Simulation summary

Li2ZrF6 [P-31m]
functional: PBE
volume of the conventional unit cell: 104.1 Å³
number of formula units Z: 1

NiCu4Al7 [Pmmm]
functional: MACE-MPA-0 (machine-learned potential)
volume of the conventional unit cell: 189.3 Å³
number of formula units Z: 1
volume per atom: 15.78 Å³

MgGa2Se4 [R-3m]
functional: PET-OMAD-S+D3(BJ) (machine-learned potential)
volume of the conventional unit cell (hexagonal axes, 21 atoms): 479.8 Å³

LaYAl2O6 [P4/mmm]
functional: r2SCAN
volume of the conventional unit cell (10 atoms): 104.1 Å³

Li2CdGeTe4 [I-42m]
functional: r2SCAN+rVV10
volume of the conventional unit cell (16 atoms): 488.6 Å³

ordered Zr0.5Ti0.5Si2 [C2/m]
functional: PET-MAD-S 1.6 (machine-learned potential)
volume of the conventional unit cell (24 atoms): 371.7 Å³

Pt2CuAl3 [P-3m1]
functional: TM
volume of the conventional unit cell: 82.54 Å³
number of formula units Z: 1

La2Pt3Hg3 [Amm2]
functional: r2SCAN
volume of the conventional unit cell (16 atoms): 369.5 Å³

ZnAl4P4S [R3m]
functional: HSE06
volume of the conventional unit cell (hexagonal axes, 30 atoms): 612.7 Å³
volume per atom: 20.42 Å³

Nb2TiVO8 [Cm]
functional: PBEsol
volume of the conventional unit cell: 303.8 Å³
number of atoms in the cell: 24

Rb2PtI6 [Fm-3m]
functional: vdW-DF-cx
volume of the conventional unit cell: 1384 Å³
number of atoms in the cell: 36
volume per atom: 38.45 Å³

Ba2C12HF [P-6m2]
functional: r2SCAN
volume of the conventional unit cell (Z = 1): 182.7 Å³

BaB2O3F2 [P31m]
functional: r2SCAN
volume of the conventional unit cell: 87.04 Å³
number of formula units Z: 1
volume per atom: 10.88 Å³

ordered Si0.75Ge0.25O2 [P3m1]
functional: PBEsol
volume of the conventional unit cell: 215.9 Å³
number of atoms in the cell: 12

Zr2As [I4/mmm]
functional: r2SCAN
volume of the conventional unit cell: 236.6 Å³
number of formula units Z: 4

PdPt [C2/m]
functional: vdW-DF-C09
volume of the conventional unit cell (Z = 4): 117.9 Å³
volume per atom: 14.73 Å³